Calculated properties

## amorphous hafnium lutetium zirconium oxide (Hf0.35Lu0.34Zr0.31O1.83)
r2SCAN+rVV10 results
remark: a learned potential made the glass
mean Z*_Hf: 4.94 e
mean Z*_Lu: 3.76 e
mean Z*_O: -2.49 e
mean Z*_Zr: 5.02 e

## LaMgIrO6 in P312, #149
r2SCAN meta-GGA results
local magnetic moment on Ir: 0.79 Bohr magnetons
local magnetic moment on O: 0.11 Bohr magnetons